{"compound": "GeNaO4Tb", "space_group": "Pnma", "method": "r²SCAN", "hole effective mass along [010] [m_0]": 1.4, "hole eff. mass (c direction) [m_0]": 4.6}
{"compound": "BiCs2LaS4", "space_group": "P2/m", "method": "r2SCAN+rVV10", "effective mass of holes in the a direction [m_0]": 0.35, "effective mass of holes along c* [m_0]": 1.8, "hole effective mass along [010] [m_0]": 2.2}